Simulation summary

r2SCAN run on Ag-Al compound AgAl5 (P-3m1) finished: G-modulus = 29.7 GPa, Young's modulus = 80.8 GPa, Poisson ratio = 0.36, ρ_calc = 4.16 g/cm3, modulus of hydrostatic compression = 96.1 GPa, universal elastic anisotropy index = 0.51
r²SCAN+rVV10 with HSE06 band edges run on AgCu2NbSe4 (silver copper niobium selenide) (P-42m), H interstitial, growth conditions giving the lowest defect formation energy finished: formation energy at the VBM for charge state +1 = 1.18 eV, formation energy at the VBM for charge state -1 = 3.32 eV
CAM-B3LYP run on cadmium selenate (Pmn21) finished: calculated bandgap energy = 7.33 eV
PBEsol run on Mg15Ni7Al8O15 (magnesium nickel aluminum oxide) (P4/mmm) finished: magnetic moment = 0.00 μ_B/atom
r2SCAN run on La2Ni4CuB4 (lanthanum nickel copper boride) (C2/m) finished: volume = 12.8 Å³ per atom
r²SCAN+rVV10 with HSE06 band edges run on F-43m BAs(110) on P-4m2 InGaP2(100) [zincblende (110)] finished: barrier height for holes going from the film to the substrate = 0.898 eV, barrier height for electrons going from the substrate to the film = 0.872 eV
r²SCAN+rVV10 and r²SCAN run on Bi2WO4(TeO3)2 (C2/c) finished: dimensionless Fröhlich coupling strength for electrons = 2.77, polaron binding energy for electrons = 148 meV, polaron effective mass m*p (electron) = 2.1 mₑ, Fröhlich coupling constant α for holes = 3.36, polaronic binding energy of a hole = 181 meV, polaron-renormalised hole mass = 3.8 mₑ
r2SCAN run on GeSi5C5Sn (P3m1), ε_biax = +1.6% in the (0001) plane, all other strains zero finished: lowest ω_opt(Γ) (< 0 if imaginary) = 79.00 cm-1